Calculations on AgCu2TaSe4 (P-42m) with HSE yield a calculated band gap of 2.3 eV.
With HSEsol, we obtain for TiTaCN (P31m, #157) a calculated band gap of 0.0 eV.
Calculations on MgAuCl₃ (R3̄, #148) with HSE yield a calculated band gap of 3.7 eV.
Calculations on NiSn (P6₃/mmc, #194) with GGA-PBEsol yield a calculated band gap of 0.0 eV.